Simulation summary

crystal  symmetry  method  result
Co4MnAlGa2  No. 123  DFT-r2SCAN  unit-cell volume 92.00 Å³; number of formula units Z 1; volume per atom 11.50 Å³
Co3Pd  No. 59  EAM (force field)  unit cell volume 97.31 Å³; number of formula units Z 2; volume per atom 12.16 Å³
Cr2N (dichromium nitride)  No. 60  DFT-r2SCAN  unit cell volume (12 atoms) 125.2 Å³
Ti2VGe2Si4  No. 21  HSEsol  unit cell volume 245.6 Å³; number of formula units Z 2; volume per atom 13.65 Å³
MgZn3O4  No. 8  SevenNet-l3i5+D3(BJ) (machine-learned potential)  conventional cell volume 193.4 Å³; number of atoms in the cell 16; volume per atom 12.09 Å³
ZrNbC2  No. 166  DFT-PBEsol  unit-cell volume (hexagonal axes) 141.5 Å³; number of formula units Z 3; volume per atom 11.79 Å³
Gd4CoAt5  P-1  r2SCAN+rVV10  unit cell volume 357.5 Å³; number of formula units Z 1; volume per atom 35.75 Å³
NdNi4Si  Cmmm  DFT-r2SCAN  unit cell volume (12 atoms) 165.8 Å³
BaMo2O4  No. 227  r2SCAN+U  volume of the conventional unit cell (Z = 8) 855.7 Å³
Sr2AlOsO6  No. 225  DFT-r2SCAN  unit cell volume (40 atoms) 460.0 Å³
HfVN2  No. 40  DFT-PBE  cell volume (Z = 8) 330.1 Å³
Be3Zn2S5  R3m  MACE-MPA-0+D3(BJ) (machine-learned potential)  unit cell volume (hexagonal axes) 483.0 Å³; number of formula units Z 3
LuV4Cu3O12  No. 204  PET-OMat-S (machine-learned potential)  unit cell volume (40 atoms) 403.6 Å³
ScRhPt2  No. 123  optB88-vdW  cell volume (Z = 1) 63.02 Å³; volume per atom 15.76 Å³
AgInO2 (silver indium oxide)  No. 51  DFT (LDA)  unit cell volume 116.7 Å³; number of atoms in the cell 8
MgSn3Te4  No. 160  r2SCAN+rVV10  unit cell volume (hexagonal axes, 24 atoms) 792.0 Å³